Computed values

At the DFT (PBEsol) level, corundum-type Ti2O3 (R-3c) shows a cell volume (hexagonal axes, 30 atoms) of 305.2 Å³ and a volume per atom of 10.17 Å³.

At the PBE+D3(BJ) level, BiSbSe3 (R3m) shows a unit-cell volume (hexagonal axes, Z = 3) of 408.2 Å³.

According to HSE06+D3, LaTe3 (Cmcm) has a volume of the conventional unit cell (Z = 4) of 479.5 Å³.

At the DFT (PBE) level, rhombohedral NaHCl2 (R-3m) shows a cell volume V (hexagonal axes, 12 atoms) of 289.2 Å³.

According to DFT (PBEsol), rhombohedral VHfO4 (R-3m) has a unit cell volume (hexagonal axes, 18 atoms) of 173.5 Å³.

According to r2SCAN meta-GGA, orthorhombic BeCoP (Pnma) has a unit cell volume of 128.5 Å³ and a number of atoms in the cell of 12.

According to r2SCAN meta-GGA, monoclinic Au4SnSiBi4 (Pm) has a conventional cell volume of 263.0 Å³ and a number of formula units Z of 1.

According to r2SCAN meta-GGA, trigonal In5AgPt4 (P3m1) has a cell volume of 198.5 Å³, a number of atoms in the cell of 10 and a volume per atom of 19.85 Å³.

At the DFT (PBE) level, hexagonal Zn2MgO3 (P6_3mc) shows a unit cell volume (Z = 2) of 147.9 Å³.

According to r2SCAN meta-GGA, MgPd3H (Pm-3m) has a conventional cell volume of 63.50 Å³ and a number of formula units Z of 1.

At the DFT (PBEsol) level, orthorhombic Sr4SbAs (Cmcm) shows a unit cell volume of 813.6 Å³ and a number of formula units Z of 4.

At the PET-MAD-S 1.6 (machine-learned potential) level, rock-salt CaSe (Fm-3m) shows a cell volume (8 atoms) of 210.0 Å³.

At the HSE06+D3 level, rhombohedral LaF2I (R-3m) shows a conventional cell volume (hexagonal axes) of 537.8 Å³, a number of atoms in the cell of 24 and a volume per atom of 22.41 Å³.

According to r2SCAN meta-GGA, orthorhombic Nb2LuB4 (Immm) has a cell volume (Z = 2) of 156.2 Å³.

At the HSE06 hybrid DFT level, ZrPd2Sn (Fm-3m) shows a unit cell volume (16 atoms) of 285.0 Å³.

At the DFT (PBEsol) level, monoclinic MoTiN2O2 (C2/m) shows a unit cell volume (Z = 4) of 297.6 Å³.

According to PET-OMat-S (machine-learned potential), rhombohedral Hg2AsCl (R3m) has a cell volume (hexagonal axes) of 386.6 Å³, a number of atoms in the cell of 12 and a volume per atom of 32.21 Å³.

According to r2SCAN meta-GGA, hexagonal AlFeB4 (P6/mmm) has a cell volume of 49.14 Å³ and a number of atoms in the cell of 6.

According to r2SCAN meta-GGA, hexagonal Zn2Pt3La (P6/mmm) has a cell volume V (6 atoms) of 107.8 Å³ and a volume per atom of 17.97 Å³.

At the r²SCAN+U level, monoclinic NiLa3O6 (P2/m) shows a volume of the conventional unit cell of 149.0 Å³ and a number of atoms in the cell of 10.

According to r2SCAN meta-GGA, orthorhombic PbTe (Cmcm) has a unit cell volume of 283.6 Å³ and a number of atoms in the cell of 8.

At the DFT (PBEsol) level, tetragonal NaInO (P-42m) shows a cell volume V (12 atoms) of 257.6 Å³.

At the DFT (PBEsol) level, orthorhombic Sn4Ga2Pt2SrBa (Amm2) shows a unit cell volume (20 atoms) of 482.7 Å³ and a volume per atom of 24.14 Å³.

According to r2SCAN meta-GGA, monoclinic Sn2Be2As3P (C2) has a volume of the unit cell of 345.9 Å³ and a number of atoms in the cell of 16.